First-principles data

When P6_3/m Ba4Ta2O9 (10-12) deposited on I4_1/amd ZrSiO4 (100) is calculated with r2SCAN+rVV10 with HSE06 band edges, the VBM of the film relative to the substrate is 2.07 eV and the CBM of the film relative to the substrate is 1.18 eV.
When the Fm-3m Ac (111)/Pnma YF3 (101) interface is calculated with r2SCAN+rVV10 with HSE06 band edges (remark: this method failed a lab check: a barrier's change between two metals on one substrate), the Ec − EF at the interface is 2.15 eV and the EF − Ev at the interface is 8.16 eV.
We ran r2SCAN on PaCrSr2S6 in No. 14 and found that its square root of the a-axis mean-square displacement of Pa at 298 K is 0.073 Å, its RMS atomic displacement (Pa, b axis, 298 K) is 0.070 Å, its u_rms,∥c(Pa, 298 K) is 0.072 Å, its square root of the a-axis mean-square displacement of S at 298 K is 0.101 Å, its RMS atomic displacement (S, b axis, 298 K) is 0.099 Å and its u_rms,∥c(S, 298 K) is 0.100 Å.
We ran r2SCAN+U shifted to the HSE06 gap on uranium(IV) silicate in No. 141 and found that its refractive index at 589 nm (E ⊥ c) is 1.91 and its index of refraction along c at a wavelength of 589 nm is 1.95. As measured, it has a refractive index of 1.83 (coffinite, at 589 nm, average index, synthetic).
We ran r2SCAN with HSE06 band edges on a N dopant on an O site in Zn2Te3O8 in No. 15 (at (0.24, 0.52, 0.46), Wyckoff 8f, defect E_form minimized over allowed chemical potentials) and found that its formation energy E_f of the defect with charge +2 for a Fermi level at the top of the valence band is 1.25 eV, its formation energy E_f of the defect with charge 0 for a Fermi level at the top of the valence band is 3.76 eV and its formation energy E_f of the defect with charge -1 for a Fermi level at the top of the valence band is 5.08 eV.
When KCuPdO2 in Imma is calculated with r2SCAN, the E_hull is 35 meV atom⁻¹, the cohesive energy is 3.80 eV atom⁻¹ and the theoretical density is 4.77 g cm⁻³.
When ScZn2SbS3O3 in P1 is calculated with SCAN+rVV10, the hole effective mass mh* harmonically averaged over directions is 1.357 m_0.
We ran HSE06 on KMnVCl6 in P312 and found that its calculated smallest valence-to-conduction band separation at the same k-point is 2.65 eV.
When Sn2Ir3CoCaSb10 in No. 1 is calculated with r2SCAN, the net magnetic moment μ is 0.0 μB/atom.
We ran HSE06 on N on O's site in Sr2Ge3O8 in C2/m (site 4i at 0.09 0 0.4) and found that its (+1/0) donor level above the valence band is 0.73 eV, its (+1/0) donor level below the conduction band is 3.93 eV, its (0/−1) acceptor level above the valence band is 1.96 eV and its (0/−1) acceptor level below the conduction band is 2.70 eV.
We ran r2SCAN+rVV10 on CaRb4Br6 in No. 167 (at a temperature of 300 K) and found that its κL along a is 0.33 W/mK, its κL,b is 0.33 W/mK and its lattice thermal conductivity along the c axis is 0.48 W/mK.
When TiIn3Y3Se8 in No. 166 is calculated with r2SCAN+rVV10, the mean Bader effective charge QB of Y is 1.92 e, the mean Bader effective charge QB of In is 0.70 e, the mean Bader effective charge QB of Ti is 1.74 e and the mean Bader effective charge QB of Se is -1.20 e.
We ran r2SCAN on Ti2Tl2O7 in No. 12 and found that its E_hull is 61 meV atom⁻¹, its cohesive energy is 5.16 eV atom⁻¹, its theoretical density is 6.37 g cm⁻³ and its formation enthalpy with spin-orbit coupling is -2.098 eV atom⁻¹.
We ran r2SCAN on rubidium hexachlorotitanate in No. 164 and found that its lowest optical phonon frequency at Γ (imaginary shown as negative) is 50.39 cm^-1, its relative permittivity εr (electronic contribution, averaged over directions) is 3.213, its direction-averaged n(0) is 1.792 and its double refraction (ne − no) is -0.013.
When Ni4ZrHf3 in No. 25 is calculated with r2SCAN, the average energy of a set of vacancies is 2.17 eV.
We ran r2SCAN on PtSrF6 in No. 163 and found that its frequency of the most intense IR-active phonon is 565 cm^-1, its highest infrared intensity among the vibrational modes is 480 km/mol, its total integrated IR intensity is 1586 km/mol and its maximum polar-mode LO frequency ωLO is 635 cm^-1.
When SnZn2Cl6 in No. 15 is calculated with r2SCAN+rVV10, the E_hull is 38 meV atom⁻¹, the cohesive energy is 2.95 eV atom⁻¹, the theoretical density is 3.23 g cm⁻³ and the formation enthalpy with spin-orbit coupling is -1.313 eV atom⁻¹.
When Pt2Si3 in No. 194 (+3% biaxial strain parallel to (10-10)) is calculated with HSE12s, the near-Fermi-level density of states (DOS, window half-width ≈ 0.2 eV) is 0.236 states/eV per atom.
We ran r2SCAN on Co3Zr2Sc in No. 123 and found that its principal EFG component Vzz at the Sc site is -0.43 ×10²¹ V/m², its asymmetry parameter η of the Sc EFG tensor is 0.00, its magnitude of the Sc quadrupole coupling constant is 2.30 MHz, its Sc NQR frequency ν_NQR (highest line) is 0.494 MHz, its principal EFG component Vzz at the Zr site is 0.44 ×10²¹ V/m² and its asymmetry parameter η of the Zr EFG tensor is 0.00.
When RuMn4Ti5 in No. 123 is calculated with r2SCAN, the C_abs/V of a small sphere in water (400–700 nm) is 11 μm²/μm³ and the C_abs/V of a small sphere in water (700–1350 nm) is 6.1 μm²/μm³.
We ran r2SCAN+rVV10 on HfU2K2Se6 in No. 12 and found that its saturation magnetization is 0.21 T and its spin polarisation P(EF) is 100 %.
We ran r2SCAN on OsZr in No. 221 and found that its mean on-site force constant Φii of Zr is 225 N/m and its mean on-site force constant Φii of Os is 214 N/m.
When Tl2PtBr2Cl2 in Pmm2 is calculated with r2SCAN+rVV10, the mh* (∥ a) is 0.43 m_0, the hole effective mass along the b axis is 0.74 m_0 and the mh* along c is 0.74 m_0.
When C15 ZrCo2 in Fd-3m is calculated with r2SCAN, the bulk modulus K is 165 GPa. Experimentally, it has a bulk modulus of 153 GPa.